Computed values

crystal, space group, system, method, remark, result, experiment
monoclinic KErW₂O₈(001) slab, -, "outermost layer O, subsurface O, O and O, from the bulk band edges", r2SCAN, 4f levels left out, surface ionization potential (IP) 7.84 eV, -
Cs₃NpO₂Cl₄(100) slab, "C2/c, monoclinic", "outermost layer half a plane of Cs, subsurface Cl", r²SCAN+rVV10, -, E_SS − E_V (filled surface states) 0.16 eV; energy separation of unfilled surface states below the conduction-band bottom 0.13 eV; mean in-plane tensile surface stress -0.1 N/m, -
SiO₂(100) slab, "I-43m, cubic", "outermost layer half a plane of O, subsurface Si, from the bulk band edges", r2SCAN, -, conduction band minimum below the vacuum level 4.10 eV, SiO2 (amorphous): surface electron affinity 0.9 eV (298 K)
rock-salt CaSe, Fm-3m, electrons, HSE06 with spin–orbit coupling, -, "Seebeck coefficient (1e+18 cm⁻³ doping, 300 K) -487 uV/K; Seebeck coefficient (1e+19 cm⁻³ doping, 300 K) -292 uV/K; Seebeck coefficient (1e+20 cm⁻³ doping, 300 K) -119 uV/K; Seebeck coefficient (1e+21 cm⁻³ doping, 300 K) -29 uV/K", -
Cd₂Os(CN)₆, "P-31m, trigonal", p-type carriers, HSE06 with spin–orbit coupling, -, (S²σ/τ)_max at T = 300 K 4.0 ×10¹⁰ W/(m K² s); (S²σ/τ)_max at T = 600 K 9.0 ×10¹⁰ W/(m K² s); (S²σ/τ)_max at T = 900 K 11 ×10¹⁰ W/(m K² s), -
Pt3In2Bi, Cmcm, -, r2SCAN, -, Fermi-level density of states 0.38 per eV per atom, -
Ca2Ni3Si5, Ibam, -, r2SCAN, -, "optical dielectric constant (real part, 633 nm) -2.8; ε_2 at 633 nm 12", -
Ag6In3Ga2, P-1, -, r2SCAN, -, "silver 4d occupation number per atom 9.8; silver 4d band centre (filled states only, Fermi level at zero) -5.23 eV; indium 5s occupation number per atom 1.3; indium 5s band centre (filled states only, Fermi level at zero) -5.40 eV; indium 5p occupation number per atom 2.1; indium 5p band centre (filled states only, Fermi level at zero) -3.38 eV", -